{"compound": "LiAlTe2", "space_group": "I-42d", "system": "at 300 K", "method": "r²SCAN+rVV10", "lattice thermal conductivity [W/(m K)]": 6.3, "isotopically pure lattice thermal conductivity [W/(m K)]": 6.6, "lattice thermal conductivity in 100 nm grains [W/(m K)]": 3.3, "lattice thermal diffusivity [mm²/s]": 4.9, "isochoric heat capacity [MJ/(m³ K)]": 1.27, "heat capacity weighted anharmonic linewidth percent of frequency": 1.0}
{"compound": "LaMgPt2Zn2", "space_group": "P-3m1", "method": "r²SCAN", "mean Bader charge (La) [e]": 1.65, "mean Bader charge (Mg) [e]": 1.60, "mean Bader charge (Pt) [e]": -1.70, "mean Bader charge (Zn) [e]": 0.08}
{"compound": "Mg3CdZn2Se6", "space_group": "P3m1", "method": "PBEsol", "remark": "doubtful", "mean electronic relative permittivity": 6.002, "mean lattice thermal conductivity at 300 K [W/(m K)]": 5.870, "lattice thermal conductivity across the c axis at 300 K [W/(m K)]": 7.170, "lattice thermal conductivity along the c axis at 300 K [W/(m K)]": 3.268, "mean lattice thermal conductivity at 300 K with a single isotope of each element [W/(m K)]": 6.107, "long-wavelength refractive index (mean over directions)": 2.450}
{"compound": "Ba4Pd3In", "space_group": "Pmm2", "method": "r²SCAN", "states at the Fermi level [per eV per atom]": 0.57}
{"compound": "GeSi2O6", "space_group": "C2/c", "system": "hole transport", "method": "HSE06 + spin-orbit coupling", "Seebeck coefficient at 600 K (doping 1e+18 per cm³) [μV/K]": 750, "Seebeck coefficient at 600 K (doping 1e+19 per cm³) [μV/K]": 552, "Seebeck coefficient at 600 K (doping 1e+20 per cm³) [μV/K]": 356, "Seebeck coefficient at 600 K (doping 1e+21 per cm³) [μV/K]": 175}
{"compound": "CaAgF4", "space_group": "I4/mcm", "system": "at 300 kelvin", "method": "r²SCAN", "lattice thermal conductivity (a) [W/(m K)]": 3.7, "lattice thermal conductivity (b) [W/(m K)]": 3.7, "lattice thermal conductivity (c) [W/(m K)]": 4.7}
{"compound": "Ag2ZnO4", "space_group": "I4_1/a", "system": "in the Ag2CdO4 lattice", "method": "GW (G0W0 from r²SCAN)", "calculated smallest direct gap [eV]": 1.858}
{"compound": "NbWSSe3", "space_group": "P3m1", "system": "-1.6% biaxial strain parallel to (0001)", "method": "rVV10", "remark": "without LO-TO splitting", "top optical phonon [cm-1]": 374}
{"compound": "SrCuTaS4", "space_group": "P2_1/m", "method": "MS0", "calculated widest gap near the Fermi level [eV]": 2.273, "calculated gap between filled and empty levels [eV]": 2.273}
{"compound": "LaAuO2", "space_group": "P6_3/mmc", "method": "PBEsol", "volume [Å³/atom]": 18.9}
{"compound": "KNa2P", "space_group": "Fm-3m", "method": "SCAN", "calculated band gap [eV]": 1.68}
{"compound": "ruthenium dioxide (RuO2)", "space_group": "I4/m", "method": "r²SCAN+rVV10", "shear modulus [GPa]": 34, "Young's modulus [GPa]": 93}
{"compound": "zirconium diselenide (ZrSe2)", "space_group": "P-6m2", "system": "isolated sheet, number of layers: 2", "method": "HSE06+D3", "cleavage energy [J/m2]": 0.24}
{"compound": "Cs2LiYbAt6", "space_group": "Fm-3m", "method": "r²SCAN+rVV10", "largest spin moment within a sphere [μB]": 0.53}
{"compound": "BeSnSiO5", "space_group": "P2_1/m", "method": "HSE06", "calculated band gap [eV]": 4.89}
{"compound": "LaNiCuSi2", "space_group": "I-4m2", "method": "HSE06", "density of states within about 0.2 eV of the Fermi level [states/eV per atom]": 0.325}